Computed values

As38Ge31Se31 glass
functional: r2SCAN+rVV10
remark: a learned potential made the glass
density: 4.73 g/cm³

Sb25Te38Se37 glass
functional: r2SCAN+rVV10
remark: a learned potential made the glass
density: 5.45 g/cm³

Zn2GaSbN4 (P2_1/c)
functional: r2SCAN+rVV10
density: 6.14 g/cm³
energy above competing phases: 53 meV/atom
cohesive energy: 3.72 eV/atom

YSb3Te6 (R3m)
functional: r2SCAN+rVV10
density: 6.12 g/cm³
energy above competing phases: 15 meV/atom
cohesive energy: 3.28 eV/atom

Mg3Hg4Si3S13 (P-43n)
functional: r2SCAN+rVV10
density: 3.84 g/cm³
energy above competing phases: 178 meV/atom
cohesive energy: 3.40 eV/atom

Co7Rh (Fm-3m)
functional: r2SCAN
density: 9.39 g/cm³
cohesive energy: 4.80 eV/atom
states at Fermi level: 0.725 per eV per atom

CsBaTa3Ru8In2Sn5 (Pmmm)
functional: r2SCAN+rVV10
density: 8.85 g/cm³
energy above competing phases: 86 meV/atom
cohesive energy: 5.54 eV/atom
states at Fermi level: 0.27 per eV per atom

Hf5Ta3N12 (I2_13)
functional: r2SCAN
density: 10.83 g/cm³
cohesive energy: 7.23 eV/atom
states at Fermi level: 0.34 per eV per atom

BaCu4S3 (Cmcm)
functional: r2SCAN
density: 5.64 g/cm³

Ir2Si3Te (P2_1)
functional: HSEsol
density: 9.94 g/cm³
energy above competing phases: 208 meV/atom

NdAlGe (I4_1md)
functional: r2SCAN
density: 6.07 g/cm³
energy above competing phases: -61 meV/atom
states at Fermi level: 0.05 per eV per atom

Ti2SbBi (R-3m)
functional: r2SCAN
density: 7.795 g/cm³
mean distance to the nearest neighbour: 2.790 Å
lattice constant a: 3.994 Å
lattice constant c: 19.73 Å
mean distance from the Ti site to its 6 nearest neighbours: 2.835 Å

NbRh (P2/m)
functional: r2SCAN
density: 10.37 g/cm³
energy above competing phases: 18 meV/atom
cohesive energy: 6.35 eV/atom
states at Fermi level: 0.97 per eV per atom

Sr6In5Sn (Cmmm)
functional: r2SCAN
density: 5.06 g/cm³

amorphous Zr60Ta40 oxide
functional: r2SCAN+rVV10
remark: a learned potential made the glass
density: 6.682 g/cm³
Young's modulus: 123.848 GPa
mean coordination of the cations: 6.331
mean bond length: 2.085 Å
formation energy: -3.393 eV/atom

Ti3W3C2N4 (P63/mmc)
functional: r2SCAN
density: 10.86 g/cm³
cohesive energy: 7.11 eV/atom
states at Fermi level: 0.40 per eV per atom

La3Ni2PtAl3 (P-62m)
functional: r2SCAN
density: 7.24 g/cm³
cohesive energy: 4.86 eV/atom
states at Fermi level: 0.665 per eV per atom

MgCN2 (R-3m), spin-unpolarized
functional: r2SCAN+rVV10
density: 2.50 g/cm³
cohesive energy: 5.57 eV/atom

CaTl2I4 (C2/m), at 1 GPa
functional: PBEsol
density: 6.152 g/cm³
mean distance to the nearest neighbour: 3.162 Å
shortest distance from Tl to its first shell of neighbours: 3.432 Å
longest distance from Tl to its first shell of neighbours: 3.465 Å
change in volume: -8.690 %

KFeO3 (R-3m)
functional: r2SCAN
density: 3.752 g/cm³
mean distance to the nearest neighbour: 2.012 Å
lattice constant a: 5.037 Å
lattice constant c: 17.27 Å
mean distance from Fe to its 6 nearest neighbours: 1.834 Å

CsTl2LaSeS2 (P2_1/m)
functional: r2SCAN+rVV10
density: 5.61 g/cm³
cohesive energy: 4.05 eV/atom

ZrVZn (Pmma)
functional: r2SCAN
density: 6.87 g/cm³
energy above competing phases: 36 meV/atom
cohesive energy: 4.12 eV/atom
states at Fermi level: 0.84 per eV per atom

Co62B33Ni5 glass
functional: r2SCAN
remark: a learned potential made the glass
density: 7.98 g/cm³

Zn7Se6Te (R3m)
functional: r2SCAN
density: 5.337 g/cm³
mean distance to the nearest neighbour: 2.462 Å
lattice constant a: 4.054 Å
lattice constant c: 69.47 Å
mean distance from the Zn site to its 4 nearest neighbours: 2.483 Å

PbZn6Te7 (R3m)
functional: r2SCAN
density: 5.771 g/cm³
mean distance to the nearest neighbour: 2.680 Å
lattice constant a: 4.349 Å
lattice constant c: 78.67 Å
mean distance from the Pb site to its 4 nearest neighbours: 3.126 Å

Nb8V3N12 (R-3m)
functional: r2SCAN
density: 7.40 g/cm³
energy above competing phases: 60 meV/atom
cohesive energy: 6.60 eV/atom
states at Fermi level: 0.24 per eV per atom

52Ta2O5–48Al2O3 glass (mol%)
functional: r2SCAN+rVV10
remark: a learned potential made the glass
density: 6.095 g/cm³
Young's modulus: 119.930 GPa
mean coordination of the cations: 5.221
mean bond length: 1.906 Å
formation energy: -3.094 eV/atom

BaAu2Sb2 (P2_1/m)
functional: r2SCAN+rVV10
density: 9.80 g/cm³

Ga3Al3B2As8 (R3m)
functional: r2SCAN
density: 4.598 g/cm³
mean distance to the nearest neighbour: 2.314 Å
lattice constant a: 3.866 Å
lattice constant c: 76.28 Å
mean distance from the As site to its first shell of neighbours: 2.377 Å

NaFe(SeO3)2 (Pna2_1)
functional: r2SCAN+U
density: 4.00 g/cm³
energy above competing phases: -30 meV/atom

TiCrSi2 (Pmn2_1)
functional: r2SCAN
density: 4.67 g/cm³
energy above competing phases: 117 meV/atom
cohesive energy: 4.80 eV/atom
states at Fermi level: 0.37 per eV per atom

amorphous Fe37Ni36B12Si10Cr5
functional: r2SCAN
remark: a learned potential made the glass; some cells are partly ordered
density: 7.47 g/cm³